Formula & Space group & Theory & Remark & Total magnetization [μB per formula unit] \\
\hline
Li$_{2}$La$_{8}$Si$_{6}$O$_{24}$(O$_{2}$) & P3, no. 143 & DFT (r2SCAN) & - & 0.00 \\
MnGeO4 & C2/m & DFT (r2SCAN) & another spin order may be lower & 3.0 \\
Zn3Be2S5 & Cm & DFT (r2SCAN) & - & 0.00 \\
Heusler MnCo$_{2}$Si & - & WC & - & 5.0 \\
Rb4RhO5 & I4 & DFT (r2SCAN) & the magnetic order is undecided & 0.00 \\
CdMnCl$_{4}$ (cadmium manganese chloride) & P2/m, no. 10 & hybrid DFT (HSE06) & another spin order may be lower & 5.00 \\
CaTi$_{2}$SnO$_{6}$ (calcium titanium tin oxide) & Pmn2$_{1}$, no. 31 & hybrid DFT (HSE06) & - & 0.00 \\
Y-Ni-Zn compound YNi$_{2}$Zn$_{3}$ & P6/mmm, no. 191 & r2SCAN+rVV10 & - & 0.00 \\
Ac$_{2}$TiVS$_{6}$ (actinium titanium vanadium sulfide) & P2$_{1}$/c, no. 14 & DFT (r2SCAN) & - & 0.00 \\
Rb$_{8}$AuMo$_{8}$Sb$_{7}$O$_{48}$ & C2, no. 5 & DFT (r2SCAN) & - & 0.00 \\
Gd-Lu-Fe compound GdLuFe$_{4}$ & R-3m, no. 166 & DFT (r2SCAN) & - & 0.45 \\
NaMgGeTe$_{3}$ & P-31m, no. 162 & DFT (r2SCAN) & - & 0.00 \\
Li$_{5}$AlS$_{4}$ (lithium aluminum sulfide) & P2$_{1}$/m, no. 11 & r2SCANh & - & 0.00 \\
Co-Pd-Pt compound Co$_{2}$PdPt & P-1, no. 2 & DFT (PBEsol) & another spin order may be lower & 4.46 \\
SnTa$_{2}$MoS$_{6}$ (tin tantalum molybdenum sulfide) & P6$_{3}$22, no. 182 & DFT (r2SCAN) & - & 0.00 \\
CrSnO$_{2}$ (chromium tin oxide) & R-3m, no. 166 & r2SCAN+U & - & 2.99 \\